C14H10ClNO2 in Cc by r2SCAN+rVV10 → nearest neighbours (H–N) 1.02 Å, nearest neighbours (C–H) 1.08 Å, nearest neighbours (C–O) 1.22 Å, nearest neighbours (C–C) 1.38 Å, nearest neighbours (C–N) 1.39 Å, nearest neighbours (C–Cl) 1.74 Å
Ca₃Co₈B₆ in Fmmm by r2SCAN meta-GGA → nearest neighbours (Co–B) 1.98 Å, nearest neighbours (Ca–B) 2.78 Å, nearest neighbours (Ca–Co) 2.83 Å